AgNi2AuO4 (P-6m2) was studied in r2SCAN+U, where its Re εr at 633 nm wavelength equals 2.2 and its dielectric loss factor ε″ at 633 nm wavelength equals 4.8.

ScNb3Ru4 (Pmmm) was studied in r2SCAN, where its Re εr at 633 nm wavelength equals 15 and its dielectric loss factor ε″ at 633 nm wavelength equals 29.

Within r2SCAN, Zr2Zn2Al (P4/mbm) is found to have a Re εr at 633 nm wavelength of 1.9 and a dielectric loss factor ε″ at 633 nm wavelength of 23.

Within r2SCAN, Nd2Ni2Cd (P4/mbm) is found to have a Re εr at 633 nm wavelength of -5.0 and a dielectric loss factor ε″ at 633 nm wavelength of 22.

Within r2SCAN, Mg2AgZn (Pmmm) is found to have a Re εr at 633 nm wavelength of -32 and a dielectric loss factor ε″ at 633 nm wavelength of 16.

Ti2Nb6Pt (C2/m) was studied in r2SCAN, where its Re εr at 633 nm wavelength equals -9.5 and its dielectric loss factor ε″ at 633 nm wavelength equals 31.

Sr2Pd3Bi4 (I4/mmm) was studied in r2SCAN+rVV10, where its Re εr at 633 nm wavelength equals -6.1 and its dielectric loss factor ε″ at 633 nm wavelength equals 9.4.

Within r2SCAN, BaAu4Ge3 (P4/mmm) is found to have a Re εr at 633 nm wavelength of -0.14 and a dielectric loss factor ε″ at 633 nm wavelength of 19.

Within r2SCAN, CaZn10In (Pmmm) is found to have a Re εr at 633 nm wavelength of -22 and a dielectric loss factor ε″ at 633 nm wavelength of 24.

CaAu8Zn2 (C2/m) was studied in r2SCAN, where its Re εr at 633 nm wavelength equals -16 and its dielectric loss factor ε″ at 633 nm wavelength equals 19.

Within r2SCAN, LaCo3Ga2 (P6/mmm) is found to have a Re εr at 633 nm wavelength of -0.96 and a dielectric loss factor ε″ at 633 nm wavelength of 22.

Zr5Si3Bi (P63/mcm) was studied in r2SCAN, where its Re εr at 633 nm wavelength equals 0.06 and its dielectric loss factor ε″ at 633 nm wavelength equals 23.

Sc4Ir2ZnGa (R-3m) was studied in r2SCAN, where its Re εr at 633 nm wavelength equals -0.65 and its dielectric loss factor ε″ at 633 nm wavelength equals 8.6.

Ba2InGa2As4 (C2/m) was studied in r2SCAN+rVV10, where its Re εr at 633 nm wavelength equals 13 and its dielectric loss factor ε″ at 633 nm wavelength equals 7.1.

Within r2SCAN+U, TiNbO4 (Cmmm) is found to have a Re εr at 633 nm wavelength of 2.3 and a dielectric loss factor ε″ at 633 nm wavelength of 1.3.

Within r2SCAN, Ca2Pd15Ag2 (R-3m) is found to have a Re εr at 633 nm wavelength of -9.4 and a dielectric loss factor ε″ at 633 nm wavelength of 16.

ZrGa2Al6 (C2/m) was studied in r2SCAN, where its Re εr at 633 nm wavelength equals -11 and its dielectric loss factor ε″ at 633 nm wavelength equals 49.

PdPtBi (C2/m) was studied in r2SCAN, where its Re εr at 633 nm wavelength equals -8.5 and its dielectric loss factor ε″ at 633 nm wavelength equals 20.

Within r2SCAN, ScMgZn (P-62m) is found to have a Re εr at 633 nm wavelength of -11 and a dielectric loss factor ε″ at 633 nm wavelength of 15.

Within r2SCAN, CaSc3Pd4 (R-3m) is found to have a Re εr at 633 nm wavelength of -5.8 and a dielectric loss factor ε″ at 633 nm wavelength of 7.2.

Within r2SCAN, YPt2Zn4 (P42/mnm) is found to have a Re εr at 633 nm wavelength of -9.7 and a dielectric loss factor ε″ at 633 nm wavelength of 18.

Within r2SCAN, YSc4Mg (P4/mmm) is found to have a Re εr at 633 nm wavelength of -3.5 and a dielectric loss factor ε″ at 633 nm wavelength of 17.

Within r2SCAN, CuZn4 (Cm) is found to have a Re εr at 633 nm wavelength of -17 and a dielectric loss factor ε″ at 633 nm wavelength of 20.

Sr2MgAg3 (Fmmm) was studied in r2SCAN, where its Re εr at 633 nm wavelength equals -12 and its dielectric loss factor ε″ at 633 nm wavelength equals 11.

Mg4Ga2Al5 (P2/m) was studied in r2SCAN, where its Re εr at 633 nm wavelength equals -33 and its dielectric loss factor ε″ at 633 nm wavelength equals 23.

Within r2SCAN, ScAg2Zn (I-4m2) is found to have a Re εr at 633 nm wavelength of -5.1 and a dielectric loss factor ε″ at 633 nm wavelength of 11.

Within r2SCAN, SrPdCuAs2 (P4/nmm) is found to have a Re εr at 633 nm wavelength of -4.7 and a dielectric loss factor ε″ at 633 nm wavelength of 7.6.

YAuZn11 (C2/m) was studied in r2SCAN, where its Re εr at 633 nm wavelength equals -8.2 and its dielectric loss factor ε″ at 633 nm wavelength equals 25.

Within r2SCAN, CaYCu4Si4 (P4/mmm) is found to have a Re εr at 633 nm wavelength of 1.2 and a dielectric loss factor ε″ at 633 nm wavelength of 14.

Within r2SCAN, La2AuAl6Ge4 (R-3m) is found to have a Re εr at 633 nm wavelength of 8.9 and a dielectric loss factor ε″ at 633 nm wavelength of 18.

CoIr2Ge4 (C2/m) was studied in r2SCAN, where its Re εr at 633 nm wavelength equals 8.5 and its dielectric loss factor ε″ at 633 nm wavelength equals 16.

LaMg4Cu2 (Cmmm) was studied in r2SCAN, where its Re εr at 633 nm wavelength equals -14 and its dielectric loss factor ε″ at 633 nm wavelength equals 15.